Simulation summary

## K3Ca2UO6 (space group C2/m)
r2SCAN+U results
isochoric heat capacity (50 K): 46 J/(mol K)
isochoric heat capacity (100 K): 126 J/(mol K)
isochoric heat capacity (200 K): 221 J/(mol K)
isochoric heat capacity (298 K): 257 J/(mol K)
isochoric heat capacity (600 K): 288 J/(mol K)
isochoric heat capacity (1000 K): 295 J/(mol K)

## Sr6CdZr(BO3)6 (space group R-3)
r2SCAN results
isochoric heat capacity (50 K): 115 J/(mol K)
isochoric heat capacity (100 K): 275 J/(mol K)
isochoric heat capacity (200 K): 451 J/(mol K)
isochoric heat capacity (298 K): 547 J/(mol K)
isochoric heat capacity (600 K): 691 J/(mol K)
isochoric heat capacity (1000 K): 752 J/(mol K)

## Zn2Sn2As3P (space group C2)
r2SCAN+rVV10 results
isochoric heat capacity (50 K): 61.6 J/(mol K)
isochoric heat capacity (100 K): 121.6 J/(mol K)
isochoric heat capacity (200 K): 171.2 J/(mol K)
isochoric heat capacity (298 K): 185.6 J/(mol K)
isochoric heat capacity (600 K): 196.0 J/(mol K)
isochoric heat capacity (1000 K): 198.4 J/(mol K)

## Gd2SiO5 (space group C2/c)
r2SCAN results
isochoric heat capacity (50 K): 28.0 J/(mol K)
isochoric heat capacity (100 K): 66.4 J/(mol K)
isochoric heat capacity (200 K): 118.4 J/(mol K)
isochoric heat capacity (298 K): 146.4 J/(mol K)
isochoric heat capacity (600 K): 180.8 J/(mol K)
isochoric heat capacity (1000 K): 192.0 J/(mol K)

## Mg3P2 (space group P42/nmc)
r2SCAN results
isochoric heat capacity (50 K): 16.0 J/(mol K)
isochoric heat capacity (100 K): 53.5 J/(mol K)
isochoric heat capacity (200 K): 95.5 J/(mol K)
isochoric heat capacity (298 K): 110.0 J/(mol K)
isochoric heat capacity (600 K): 120.5 J/(mol K)
isochoric heat capacity (1000 K): 123.5 J/(mol K)

## PbInBr3 (space group P21/m)
r2SCAN+rVV10 results
isochoric heat capacity (50 K): 89.5 J/(mol K)
isochoric heat capacity (100 K): 113.5 J/(mol K)
isochoric heat capacity (200 K): 121.5 J/(mol K)
isochoric heat capacity (298 K): 123.5 J/(mol K)
isochoric heat capacity (600 K): 124.5 J/(mol K)
isochoric heat capacity (1000 K): 124.5 J/(mol K)

## TaRhSn (space group F-43m)
r2SCAN results
isochoric heat capacity (50 K): 20.1 J/(mol K)
isochoric heat capacity (100 K): 48.3 J/(mol K)
isochoric heat capacity (200 K): 66.3 J/(mol K)
isochoric heat capacity (298 K): 70.8 J/(mol K)
isochoric heat capacity (600 K): 73.8 J/(mol K)
isochoric heat capacity (1000 K): 74.4 J/(mol K)

## Mn(AsF6)2 (space group I-42d)
r2SCAN+U results
isochoric heat capacity (50 K): 72 J/(mol K)
isochoric heat capacity (100 K): 136 J/(mol K)
isochoric heat capacity (200 K): 236 J/(mol K)
isochoric heat capacity (298 K): 290 J/(mol K)
isochoric heat capacity (600 K): 348 J/(mol K)
isochoric heat capacity (1000 K): 364 J/(mol K)

## PrFeGe3 (space group I4mm)
r2SCAN results
isochoric heat capacity (50 K): 42.0 J/(mol K)
isochoric heat capacity (100 K): 83.5 J/(mol K)
isochoric heat capacity (200 K): 110.5 J/(mol K)
isochoric heat capacity (298 K): 118.0 J/(mol K)
isochoric heat capacity (600 K): 123.0 J/(mol K)
isochoric heat capacity (1000 K): 124.0 J/(mol K)

## HfBe5 (space group P6/mmm)
r2SCAN results
isochoric heat capacity (50 K): 11.4 J/(mol K)
isochoric heat capacity (100 K): 27.0 J/(mol K)
isochoric heat capacity (200 K): 69.6 J/(mol K)
isochoric heat capacity (298 K): 100.2 J/(mol K)
isochoric heat capacity (600 K): 133.8 J/(mol K)
isochoric heat capacity (1000 K): 144.0 J/(mol K)

## PtSiS (space group Pca21)
r2SCAN results
isochoric heat capacity (50 K): 10.5 J/(mol K)
isochoric heat capacity (100 K): 28.8 J/(mol K)
isochoric heat capacity (200 K): 53.4 J/(mol K)
isochoric heat capacity (298 K): 63.6 J/(mol K)
isochoric heat capacity (600 K): 71.7 J/(mol K)
isochoric heat capacity (1000 K): 73.8 J/(mol K)

## Sr2BiGaS5 (space group Cmc21)
r2SCAN+rVV10 results
isochoric heat capacity (50 K): 67.5 J/(mol K)
isochoric heat capacity (100 K): 137.7 J/(mol K)
isochoric heat capacity (200 K): 192.6 J/(mol K)
isochoric heat capacity (298 K): 208.8 J/(mol K)
isochoric heat capacity (600 K): 220.5 J/(mol K)
isochoric heat capacity (1000 K): 223.2 J/(mol K)

## KSmF4 (space group Pnma)
r2SCAN results
isochoric heat capacity (50 K): 24.0 J/(mol K)
isochoric heat capacity (100 K): 68.4 J/(mol K)
isochoric heat capacity (200 K): 116.4 J/(mol K)
isochoric heat capacity (298 K): 132.6 J/(mol K)
isochoric heat capacity (600 K): 145.2 J/(mol K)
isochoric heat capacity (1000 K): 148.2 J/(mol K)

## NdBi2O4Cl (space group P4/mmm)
r2SCAN results
isochoric heat capacity (50 K): 48.8 J/(mol K)
isochoric heat capacity (100 K): 95.2 J/(mol K)
isochoric heat capacity (200 K): 148.0 J/(mol K)
isochoric heat capacity (298 K): 171.2 J/(mol K)
isochoric heat capacity (600 K): 191.2 J/(mol K)
isochoric heat capacity (1000 K): 196.8 J/(mol K)

## VCoB3 (space group Cmcm)
r2SCAN results
isochoric heat capacity (50 K): 3.0 J/(mol K)
isochoric heat capacity (100 K): 19.0 J/(mol K)
isochoric heat capacity (200 K): 54.5 J/(mol K)
isochoric heat capacity (298 K): 78.5 J/(mol K)
isochoric heat capacity (600 K): 109.0 J/(mol K)
isochoric heat capacity (1000 K): 118.5 J/(mol K)

## La2Ni2Zn (space group Immm)
r2SCAN results
isochoric heat capacity (50 K): 65.0 J/(mol K)
isochoric heat capacity (100 K): 103.0 J/(mol K)
isochoric heat capacity (200 K): 118.5 J/(mol K)
isochoric heat capacity (298 K): 122.0 J/(mol K)
isochoric heat capacity (600 K): 124.0 J/(mol K)
isochoric heat capacity (1000 K): 124.5 J/(mol K)